Computed values

Formula, Method, Remark, Result
cubic BeS (110) with a tetragonal Gd₂BiO₂ (101) overlayer, r2SCAN+rVV10, this method failed a lab check: work of separation, work of separation 0.847 J/m2
"Cmcm ZrSi2(010) on Pm-3m MgAu(100), fit 2", r2SCAN+rVV10, -, work of separation 2.81 J/m2; shortest interatomic distance across the interface 2.59 Å
monoclinic ZnWO₄ (010) with a tetragonal MgF₂ (100) overlayer, r2SCAN+rVV10, -, work of separation 0.387 J/m2; shortest interatomic distance across the interface 2.09 Å; interface dipole 0.444 eV
I4/mmm Rb2HgO2(001) on P213 RuSi(100), r2SCAN+rVV10, -, work of separation 0.48 J/m2; shortest interatomic distance across the interface 1.97 Å; interface dipole -2.63 eV
Be(0001) on YSi(010) (CrB structure), r2SCAN+rVV10, -, work of separation 2.30 J/m2; interfacial work of adhesion (bounded above by 2γ of the metal) 2.30 J/m2; angle of contact 81 degrees; film–substrate separation 2.48 Å
rhombohedral CsICl₂ (112̄0) with a cubic CaS (100) overlayer, r2SCAN+rVV10, -, work of separation 0.291 J/m2; shortest interatomic distance across the interface 3.18 Å; interface dipole 0.237 eV
In (101) in contact with W-terminated WC (0001) (tungsten carbide type), r2SCAN+rVV10, -, work of separation 2.85 J/m2; interfacial work of adhesion (bounded above by 2γ of the metal) 1.03 J/m2; angle of contact 0 degrees; film–substrate separation 2.44 Å
monoclinic Ta₂O₅ (100) with a tetragonal TiAl (101) overlayer, r2SCAN+rVV10, this method failed a lab check: work of separation, work of separation 2.20 J/m2
I-42d AgInS2(110) on Fm-3m NaF(100), r2SCAN+rVV10, -, work of separation 0.277 J/m2; shortest interatomic distance across the interface 2.15 Å; interface dipole 1.05 eV
hexagonal InN (0001)A with a cubic Pd (111) overlayer, r2SCAN+rVV10, this method failed a lab check: work of separation, work of separation 3.12 J/m2
"tetragonal ThOTe (001) with a cubic NaBr (100) overlayer, fit 2", r2SCAN+rVV10, -, work of separation 0.189 J/m2; shortest interatomic distance across the interface 3.50 Å; interface dipole -0.0346 eV
Cd(0001) on Al-ended Ti2AlC(0001) (211 MAX structure), r2SCAN+rVV10, -, work of separation 1.39 J/m2; interfacial work of adhesion (bounded above by 2γ of the metal) 0.919 J/m2; angle of contact 0 degrees; film–substrate separation 2.48 Å
tetragonal Ta₂Se (001) with a tetragonal HfSiS (001) overlayer, r2SCAN+rVV10, -, work of separation 0.576 J/m2; shortest interatomic distance across the interface 3.50 Å; ΔΦ (HfSiS relative to Ta₂Se) 0.927 eV
orthorhombic NiSb₂ (101) with a hexagonal Nb₅N₆ (0001) overlayer, r2SCAN+rVV10, -, work of separation 1.88 J/m2; shortest interatomic distance across the interface 2.55 Å; ΔΦ (Nb₅N₆ relative to NiSb₂) -1.26 eV
"cubic Si (110) with a cubic BAs (110) overlayer, fit 2", r2SCAN+rVV10, -, work of separation 2.28 J/m2; shortest interatomic distance across the interface 2.00 Å; interface dipole 0.467 eV
rhombohedral Ni₃Se₂ (101̄1) with a cubic Cr (100) overlayer, r2SCAN+rVV10, -, work of separation 2.42 J/m2; shortest interatomic distance across the interface 2.45 Å; ΔΦ (Cr relative to Ni₃Se₂) -0.79 eV